BaSr₃Mg₂Sb₂As₂ in Cm, no. 8 by r²SCAN+SOC → unit cell volume 653.6 Å³, number of formula units Z 2
AsTe2 in C2/m by r²SCAN+D4 → unit cell volume 356.9 Å³, number of atoms in the cell 12
SrRuZnH₆ in R3m, no. 160 by r²SCAN → unit cell volume (hexagonal axes, Z = 3) 292.1 Å³
TaCu in Pm3̄m, no. 221 by r²SCAN → unit cell volume 29.77 Å³, number of formula units Z 1
Co₄NiAl₅ in P4/mmm, no. 123 by MACE-MPA-0 (machine-learned potential) → unit cell volume (Z = 1) 116.6 Å³
DyAu₃Al₇ in R3̄c, no. 167 by r²SCAN → unit cell volume (hexagonal axes, 66 atoms) 1175 Å³
ordered Ga₀.₅Al₀.₅P in P4̄m2, no. 115 by PET-OMAD-S (machine-learned potential) → unit cell volume 162.3 Å³, number of atoms in the cell 8
Pb₂BiNbO₆ in P4/mmm, no. 123 by SevenNet-0 (machine-learned potential) → unit cell volume (10 atoms) 158.1 Å³
Sr₈NiFe₆RhO₂₄ in P4/mmm, no. 123 by r²SCAN → unit cell volume 453.6 Å³, number of formula units Z 1
HfZrMo₄ in F4̄3m, no. 216 by r²SCAN → unit cell volume 433.4 Å³, number of formula units Z 4
Zr₂MnFe₃ in R3̄m, no. 166 by r²SCAN → unit cell volume (hexagonal axes, Z = 3) 272.2 Å³
tetragonal NaTaO₃ by LDA → unit cell volume 114.9 Å³, number of atoms in the cell 10
RuPS in P21/c by HSE06 → unit cell volume (12 atoms) 176.5 Å³, volume per atom 14.71 Å³
In₃GaSe₄ in Pm3̄m, no. 221 by optB88-vdW → unit cell volume 202.2 Å³, number of formula units Z 1
HgSe in Pnma, no. 62 by LDA → unit cell volume (8 atoms) 207.1 Å³, volume per atom 25.89 Å³
MnP-type ZrTe in Pnma by PET-OMat-S (machine-learned potential) → unit cell volume 197.2 Å³, number of atoms in the cell 8